First-principles data

Crystal; Space group; Method; Result
CaTh(PO4)2; P-1; r²SCAN + spin-orbit coupling; "valence-band spin splitting Δv 0.00 meV; valence-band linear Rashba/Dresselhaus spin-splitting coefficient 0.00 eV Å; CB spin splitting 0.00 meV; k-linear conduction-band spin-splitting coefficient 0.00 eV Å"
monoclinic Hg4SiSe6; Cc, No. 9; r²SCAN + spin-orbit coupling; "valence-band spin splitting Δv 22 meV; valence-band linear Rashba/Dresselhaus spin-splitting coefficient 0.40 eV Å; CB spin splitting 0.00 meV; k-linear conduction-band spin-splitting coefficient 0.25 eV Å"
La3CF5; C2/c; r²SCAN + spin-orbit coupling; "valence-band spin splitting Δv 0.00 meV; valence-band linear Rashba/Dresselhaus spin-splitting coefficient 0.00 eV Å; CB spin splitting 0.00 meV; k-linear conduction-band spin-splitting coefficient 0.00 eV Å"
triclinic H2Te2S4; P1, No. 1; r²SCAN + spin-orbit coupling; "valence-band spin splitting Δv 66 meV; CB spin splitting 97 meV; k-linear conduction-band spin-splitting coefficient 0.51 eV Å"